[HSE06 + spin-orbit coupling] TlLuS2 in R-3m, electrons: (PF/τ)_max (300 K) = 12 ×10¹⁰ W/(m K² s), (PF/τ)_max (600 K) = 32 ×10¹⁰ W/(m K² s), (PF/τ)_max (900 K) = 55 ×10¹⁰ W/(m K² s)
[r2SCAN shifted to the HSE06 gap] TmCu3S3 in R-3, no. 148 (remark: 4f levels left out): calculated energy difference ΔE (absorption onset minus band gap) = 0.35 eV, direct optical absorption onset E_onset at 10 μm⁻¹ = 3.10 eV, direct contribution to the absorption coefficient at 589 nm = 0.00 per μm, limiting efficiency of a 0.5-micrometre-thick solar cell based on the direct absorption spectrum = 8.4 %